We ran PBEsol+DMFT on Co3Si (P6_3/mmc) (ε_[1-100] = -3%, uniaxial) and found that its largest long-lived d-shell local moment in the paramagnetic state is 0.288 Bohr magnetons, its largest instantaneous d-shell magnetic moment is 1.436 Bohr magnetons and its quasiparticle mass enhancement factor m*/m_b is 1.526.

When Ga3Mg2Pt2 (C2/m) is calculated with r2SCAN, the real part of the dielectric function at 633 nm is -3.7 and the imaginary part of the relative permittivity at 633 nm is 19.

When sulfur replacing chlorine (next to 1 Cu) in Cl6Cs2CuPd (I4/mmm) (substitution level 1/24) is calculated with HSE06, the electronic density of states near the Fermi level (within about 0.4 eV) is 0.283 states/eV per atom.

When La8SSn3Te4 (R-3m) is calculated with r²SCAN+rVV10, the 400–700 nm absorption cross section per volume of a sphere in water in the small-particle limit is 16 μm²/μm³ and the 700–1350 nm absorption cross section per volume of a sphere in water in the small-particle limit is 6.9 μm²/μm³.

When MgNbRh2 (Fm-3m) is calculated with r2SCAN, the reflectance trough wavelength is 600 nm and the reflectivity at the dip wavelength is 41 %.

When MnPt4Ru5 (P4/mmm) (at the lattice parameters of Fe5Pt4Mn) is calculated with LDA, the electronic density of states near the Fermi level (within about 0.2 eV) is 1.230 states/eV per atom.

When GeSiTi (C2/c) is calculated with r2SCAN, the T_c using a Morel–Anderson pseudopotential μ* of 0.10 is 0.22 K and the T_c using a Morel–Anderson pseudopotential μ* of 0.16 is 0.00 K.

We ran r2SCAN on Ca2LaNaS4 (P2/m) and found that its average partial charge on sodium by Bader partitioning is 0.86 e, its average partial charge on calcium by Bader partitioning is 1.52 e, its average partial charge on lanthanum by Bader partitioning is 1.92 e and its average partial charge on sulfur by Bader partitioning is -1.46 e.

We ran r²SCAN with HSE06 band edges on zirconium replacing yttrium in CuSe2Y (P2/m) (1f site at (0, 0.5, 0.5)) and found that its FWHM at 300 K of the luminescence from hole capture by a centre of charge 0 is 0.23 eV.

When Hf5AgSn3 (P63/mcm) is calculated with r2SCAN, the imaginary part of the relative permittivity at 633 nm is 18.

When post-perovskite calcium metastannate is calculated with r²SCANh, the calculated lowest direct bandgap is 4.186 eV.

We ran PBEsol on RuIr2Ge (Fm-3m) and found that its softest optical mode frequency at q = 0 (negative if unstable) is -104.2 1/cm.

When AuHfPdTi (P4mm) is calculated with r2SCAN, the unscreened Drude plasma energy is 3.87 eV, the minimum principal-axis bare plasma energy ħω_p,min is 3.19 eV, the lowest plasmon excitation energy is 12.33 eV, the localized surface plasmon resonance quality factor −ε_1/ε_2 at 633 nm is 0.04, the opaque-surface solar absorptance α_sol is 44 % and the T_lum (film thickness 10 nm) is 26 %.

We ran r2SCAN on ScRhSi (Pnma) and found that its shear modulus G is 82.1 GPa, its Young's modulus is 210 GPa, its Poisson's coefficient ν is 0.28, its density ρ is 6.12 g/cm^3, its K is 158 GPa and its universal anisotropy index (5G_V/G_R + K_V/K_R − 6) is 0.25.

We ran r2SCAN on CoLa2RhSi4 (Amm2) and found that its magnetic moment is 0.00 μ_B/atom.

We ran r²SCAN+rVV10 on the Ta2O5(110)–CuZn(110) interface (remark: this method failed a lab check: a work of adhesion's change between two substrates) and found that its interface separation energy is 0.87 J/m2, its W_ad (capped at 2γ_metal) is 0.87 J/m2 and its equilibrium wetting angle θ_eq is 118 °.